- Sn2CuPd9 [P4/mmm]: r²SCAN plasma energy 3.59 eV, root-mean-square Fermi velocity 2.95 ×10⁵ m/s, product of resistivity and mean free path 13.4 ×10⁻¹⁶ Ω m², minimum plasma energy ħω_p 3.58 eV, maximum plasma frequency 3.61 eV, product of bulk resistivity and mean free path (ρ0λ) along the optimal axis 12.0 ×10⁻¹⁶ Ω m²
- hcp Lu: r²SCAN L* (CIELAB colour) 77, colour parameter a* -2, yellowness (b*) -3, chroma C* 4
- AgNa2RbBr4 [Cmcm]: r2SCAN+rVV10 effective mass of electrons 0.38 m₀
- ZrTl2SeS2 [P21/m]: r2SCAN+rVV10 energy offset between the first and second valence bands 0.42 eV
- CdPbAs2 [I-42d]: PET-OMat-S+D3(BJ) (machine-learned potential) (remark: metallic, and in good metals electrons carry most of the heat; the lattice part leaves out scattering by electrons, so may be too high) lowest q = 0 optical phonon frequency ν_opt (minus sign if imaginary) 18.75 cm⁻¹, directionally averaged lattice thermal conductivity κL at 300 K 3.575 W/(m K), κ_lat ⊥ c at 300 K 3.616 W/(m K), lattice thermal conductivity in the c direction at 300 K 3.493 W/(m K), lattice thermal conductivity (κxx + κyy + κzz)/3 at 300 K with one isotope per element 3.603 W/(m K)
- LaSiBO5 stillwellite [P31], Si on the B site: r2SCAN with HSE06 band edges ZPL for capture of a valence-band hole (initial charge state -1) 4.83 eV, relaxation energy for hole capture in charge state -1 1.66 eV, ⟨ħω⟩ (h⁺ capture, initial q = -1) 70 meV, lower bound on the HR factor for hole capture at charge -1 23.8, classical barrier for nonradiative hole capture in charge state -1 1.51 eV, vertical emission energy for radiative hole capture by the -1 state 3.17 eV
- BeP2 [C2/c], CB electrons: r2SCAN+SOC (remark: The undoped crystal's own electrons and holes change the coefficient by 10 μV/K or more up to 10¹⁸ per cm³ at 900 K, and the second set's often at heavier doping and lower temperature too. Those values hang on the gap, and on giving electrons and holes the same relaxation time. r2SCAN usually makes a gap too narrow. HSE06 gives these bands a gap of 1.53 eV) thermopower at 600 K for a doping level of 1e+18 cm⁻³ -631 μV K⁻¹, thermopower at 600 K for a doping level of 1e+19 cm⁻³ -434 μV K⁻¹, thermopower at 600 K for a doping level of 1e+20 cm⁻³ -242 μV K⁻¹, thermopower at 600 K for a doping level of 1e+21 cm⁻³ -95 μV K⁻¹
- ZnAu6PtBa2 [C2/m]: r²SCAN interband imaginary permittivity ε″ at 3 eV 9.4, interband imaginary permittivity ε″ at 5 eV 5.2
- Ir7Y3B2 [R-3m]: r²SCAN plasma energy 2.30 eV, root-mean-square Fermi velocity 1.89 ×10⁵ m/s, product of resistivity and mean free path 19.3 ×10⁻¹⁶ Ω m², minimum plasma energy ħω_p 2.25 eV, maximum plasma frequency 2.41 eV, product of bulk resistivity and mean free path (ρ0λ) along the optimal axis 17.9 ×10⁻¹⁶ Ω m²
- NaScC2N4 [Pbcn]: r²SCAN effective mass of electrons 2.70 m₀
- IrSF [P3m1], 2D slab, 1 layer: SevenNet-l3i5+D3(BJ) (machine-learned potential) energy of cleavage 0.4 J/m^2
- SnY3N [Cmcm]: r²SCAN plasma energy 3.10 eV, root-mean-square Fermi velocity 3.91 ×10⁵ m/s, product of resistivity and mean free path 22.9 ×10⁻¹⁶ Ω m², minimum plasma energy ħω_p 1.52 eV, maximum plasma frequency 4.79 eV, product of bulk resistivity and mean free path (ρ0λ) along the optimal axis 10.7 ×10⁻¹⁶ Ω m²
- NaTlUCl6 [P-31c]: HSE computed band gap 3.2 eV
- Na4U3NpN8 [R-3m]: r²SCAN shear elastic modulus 50.0 GPa, Young's modulus 128 GPa, Poisson coefficient 0.28, density ρ 7.98 g cm⁻³, incompressibility K 80.3 GPa, universal anisotropy index A^U 3.4
- Tl2TaRb5As4 [Pnma]: r2SCAN+rVV10 mean atoms-in-molecules (AIM) basin volume for Rb 29.6 Å^3, mean atoms-in-molecules (AIM) basin volume for Ta 18.0 Å^3, mean atoms-in-molecules (AIM) basin volume for Tl 38.6 Å^3, mean atoms-in-molecules (AIM) basin volume for As 41.4 Å^3
- Nb5Sr2O9 [P4/mmm], Sr 3d5/2 level: HSE Fermi-referenced EB 134.19 eV
- InAg4Sr5 [P4/mmm]: r²SCAN plasma energy 4.51 eV, root-mean-square Fermi velocity 5.98 ×10⁵ m/s, product of resistivity and mean free path 16.3 ×10⁻¹⁶ Ω m², minimum plasma energy ħω_p 3.59 eV, maximum plasma frequency 4.90 eV, product of bulk resistivity and mean free path (ρ0λ) along the optimal axis 13.4 ×10⁻¹⁶ Ω m²
- Al9FeCa [P63/mmc]: r²SCAN K0 80 GPa
- Sb2O5 [C2/c]: GGA-PBEsol lowest q = 0 optical phonon frequency ν_opt (minus sign if imaginary) 109.8 cm⁻¹
- Ba2Pd2Zn3 [C2/m]: r²SCAN nearest-neighbour Pd–Zn distance 2.59 Å, nearest-neighbour Ba–Pd distance 3.11 Å
- Mg5Zn14ScO21H20F19 [P1]: r²SCAN total magnetic moment per atom 0.0 Bohr magnetons per atom
- Ti2InC [R3m]: r²SCAN lowest q = 0 optical phonon frequency ν_opt (minus sign if imaginary) 92.68 cm⁻¹
- Zn2Ni3La [P6/mmm]: r²SCAN interband imaginary permittivity ε″ at 0.5 eV 68, interband imaginary permittivity ε″ at 0.75 eV 55, interband imaginary permittivity ε″ at 1 eV 40, interband imaginary permittivity ε″ at 1.25 eV 31, interband imaginary permittivity ε″ at 1.5 eV 28, interband imaginary permittivity ε″ at 2 eV 14
- C7H14ClNS2Sn [P-1]: r2SCAN+rVV10 EFG Vzz (Cl) 13.1 ×10²¹ V/m², Cl-site field-gradient asymmetry parameter 0.15, Cl NQCC (absolute value) 26.0 MHz, highest pure quadrupole resonance frequency of chlorine 13.0 MHz